Simulation summary

Y2CoIr3P4 (#115) by DFT (r2SCAN) -> computed band-gap energy 0.0 eV
Cd4Al6O12Se (#217) by DFT (r2SCAN) -> E above hull 0.0 meV per atom, cohesive energy 5.28 eV per atom, ρ_calc 4.16 g cm⁻³
B2 ScRu (Pm-3m) by DFT (r2SCAN) -> one-dimensional rms displacement of Sc atoms at 0 K 0.044 Å, one-dimensional rms displacement of Ru atoms at 0 K 0.036 Å
CaZn2Ti8O19 (P1) by DFT (r2SCAN) -> n-type DOS effective mass 9.5 mₑ, conduction-band effective DOS at 300 K 7.3e+20 cm^-3, energy separation between the two lowest conduction bands 0.01 eV, effective hole mass 17 mₑ, effective hole mass for density of states calculations 10 mₑ, effective density of states in the valence band at 300 K 8.5e+20 cm^-3
Hf6ZnSe2 (#189) by DFT (r2SCAN) -> ρλ figure of merit along the worst transport axis 30.8 ×10⁻¹⁶ Ω m²
CoSnF4 (P-1) by r2SCAN+U -> elastic constant C11 66.1 GPa, elastic constant C12 20.7 GPa, elastic constant C13 16.0 GPa, elastic constant C22 75.5 GPa, elastic constant C23 15.0 GPa, elastic constant C33 64.6 GPa
K3Ce3GeSe8 (#166) by r2SCAN+rVV10 -> nearest-neighbour Ge–Se distance 2.85 Å, nearest-neighbour Ce–Se distance 2.87 Å, nearest-neighbour K–Se distance 3.26 Å
cubic Mg2Si, -1% biaxial strain in the (111) plane by AM05 -> strain energy 1.907 meV per atom, average in-plane stress (tensile positive) -1.376 GPa
YCu2O4 (#15) by DFT (r2SCAN) -> elastic constant C44 67.8 GPa, elastic constant C55 74.0 GPa, elastic constant C66 72.3 GPa, elastic constant C15 -31.4 GPa, elastic constant C25 -3.4 GPa, elastic constant C35 21.2 GPa
Ru2Si–ZnS(110) interface by DFT (r2SCAN) -> interface energy 1.49 J/m^2
MgCd3SeTe3 (#156), +1.5% uniaxial strain along [11-20], other dimensions held by hybrid DFT (HSE06) -> frequency of the lowest Γ-point optical mode (negative values denote imaginary frequencies) 26.48 cm^-1
Lu (P63/mmc), +1% biaxial strain in the (11-20) plane by DFT (PBEsol) -> frequency of the lowest Γ-point optical mode (negative values denote imaginary frequencies) 70.59 cm^-1, total EPC strength λ 0.566, electron mean free path at 300 K 2.666 nm [experiment: unstrained Lu (P63/mmc): electron–phonon coupling constant 0.31]
1L WS2/Mg(0001) by r2SCAN+rVV10 with HSE06 band edges (remark: this method failed a lab check: a barrier's change between two contacts, against spectra) -> electron Schottky barrier 0.468 eV, hole Schottky barrier 1.598 eV
GaInAl2O6 (#164) by SevenNet-l3i5 (machine-learned potential) -> frequency of the lowest Γ-point optical mode (negative values denote imaginary frequencies) 94.90 cm^-1
Zr2SSeTe2 (#156), on the lattice of Mo2SSeTe2 by rVV10 -> frequency of the lowest Γ-point optical mode (negative values denote imaginary frequencies) 30.00 cm^-1
YZnPTe (#166) by HSE06+D3(BJ) -> computed band-gap energy 0.6 eV
MgPdPt2O6 (#65), O(i) by r2SCAN with HSE06 band edges -> E(0/+) - E_VBM 0.45 eV, E_CBM - E(0/+) 1.72 eV
Sc2Ag2Al (110) (#65), 8.4 Å film by DFT (PBEsol) -> average DOS within approximately ±0.2 eV of the Fermi level 1.010 states/eV per atom
SrZn2N2 (P-3m1), electrons by HSE06 + spin-orbit coupling -> Seebeck coefficient S at T = 300 K and doping concentration 1e+18 cm⁻³ -263 μV/K, Seebeck coefficient S at T = 300 K and doping concentration 1e+19 cm⁻³ -100 μV/K, Seebeck coefficient S at T = 300 K and doping concentration 1e+20 cm⁻³ -27 μV/K
SrPt3Al2 (#191) by DFT (PBEsol) (remark: without LO-TO splitting) -> highest phonon wavenumber at q = 0 (without LO–TO splitting) 376 cm^-1
Ga4Ge4Te3S (Pm) by evGW0@r2SCAN -> computed minimum vertical band gap 1.161 eV
Tl2CuAsO4 (P21/c) by hybrid DFT (HSE06) -> computed min. direct gap 2.54 eV, computed energy gap including spin-orbit interaction 2.38 eV, computed spin-orbit-corrected direct band-gap energy 2.44 eV
La3In2 (#71), -2.4% biaxial strain in the (010) plane by DFT (PBEsol) -> cell volume per atom 30 Å³/atom
Sc4B (#63) by DFT (r2SCAN) -> computed band-gap energy 0.0 eV